Computed values

orthorhombic CsMnPO3F3 (space group C2221, orthorhombic) by r2SCAN+U -> avg. Bader vol. (Cs) 36.7 Å3, avg. Bader vol. (Mn) 7.7 Å3, avg. Bader vol. (P) 2.8 Å3, avg. Bader vol. (O) 15.4 Å3, avg. Bader vol. (F) 15.7 Å3
triclinic TaW4Mo (space group P-1, triclinic) by r²SCAN -> density of states within about 0.4 eV of the Fermi energy 0.370 states/eV per atom, highest phonon frequency at q = 0 for the cell used in the calculation 254.4 cm⁻¹
orthorhombic Fr2Ga2As2O7 (space group Imm2, orthorhombic) by r2SCAN shifted to the HSE06 gap -> n(0) 1.75, ε∞ 3.06, refractive index at 589 nm 1.78, static electronic birefringence 0.036, birefringence value (Δn) at λ = 589 nm 0.040, Abbe number 36
rhombohedral InCuSe (space group R-3m, rhombohedral) by MACE-MPA-0 (machine-learned potential) (remark: without LO-TO splitting) -> ω_max(Γ) 299 cm⁻¹
NaCl-type PuTe by r2SCAN+rVV10 -> ħω_p 2.07 eV, square root of the mean-square Fermi velocity 2.05 ×10⁵ m/s, bulk resistivity × electron mean free path 28.0 ×10⁻¹⁶ Ω m²
tetragonal AgAlGeTe4 (space group I-4, tetragonal) by r2SCAN+rVV10 and r2SCAN -> electron Fröhlich coupling constant 0.259, electron polaron binding energy 5.9 meV, effective mass of the electron polaron 0.40 m₀, hole–LO-phonon Fröhlich coupling αh 0.272, hole polaron stabilization energy 6.1 meV, m* (hole polaron) 0.44 m₀
rhombohedral BaSrTe2 (space group R-3m, rhombohedral), hole carriers by r2SCAN with spin–orbit coupling -> thermopower at 600 K for a doping level of 1e+18 cm⁻³ 569 μV K⁻¹, thermopower at 600 K for a doping level of 1e+19 cm⁻³ 372 μV K⁻¹, thermopower at 600 K for a doping level of 1e+20 cm⁻³ 187 μV K⁻¹, thermopower at 600 K for a doping level of 1e+21 cm⁻³ 67 μV K⁻¹
BaZrO3 (space group I4/mcm), +3% biaxial strain in the (001) plane by r²SCAN -> lowest zone-center optical phonon frequency (negative if imaginary) -37.15 cm⁻¹, mean high-frequency relative permittivity 4.481, isotropically averaged refractive index n(λ → ∞) 2.117, birefringence Δn (ne − no) 0.013; vs experiment: unstrained BaZrO3 (Pm-3m): electronic permittivity = 4